Calculated properties

| formula | method | share of the leading facets [%] |
|---|---|---|
| RhBe (B2) at beryllium richness 0.6 | PBE surface energies in the Wulff construction | 77.9 |